{"compound": "BaAs2O6", "space_group": "Fd-3m", "method": "DD-RSH-CAM with spin-orbit coupling", "calculated DD-RSH-CAM minimum direct gap minus fundamental gap [eV]": 0.39}
{"compound": "Cd3BeS4", "space_group": "I-42m", "method": "DD-RSH-CAM with spin-orbit coupling", "calculated DD-RSH-CAM minimum direct gap minus fundamental gap [eV]": 0.00}
{"compound": "MgCN2", "space_group": "I-42d", "method": "DD-RSH-CAM", "calculated DD-RSH-CAM minimum direct gap minus fundamental gap [eV]": 0.29}
{"compound": "BaGeSi", "space_group": "Pmn21", "method": "DD-RSH-CAM with spin-orbit coupling", "calculated DD-RSH-CAM minimum direct gap minus fundamental gap [eV]": 0.12}
{"compound": "(SF3)(BF4)", "space_group": "Pnma", "method": "DD-RSH-CAM", "calculated DD-RSH-CAM minimum direct gap minus fundamental gap [eV]": 0.02}
{"compound": "Tm3Sc2Al3O12 garnet", "method": "DD-RSH-CAM", "remark": "4f levels left out", "calculated DD-RSH-CAM minimum direct gap minus fundamental gap [eV]": 0.00}
{"compound": "Ba3P6O6N8", "space_group": "P-3", "method": "DD-RSH-CAM with spin-orbit coupling", "calculated DD-RSH-CAM minimum direct gap minus fundamental gap [eV]": 0.00}
{"compound": "Sr2ScGaO5", "space_group": "Ima2", "method": "DD-RSH-CAM with spin-orbit coupling", "calculated DD-RSH-CAM minimum direct gap minus fundamental gap [eV]": 0.00}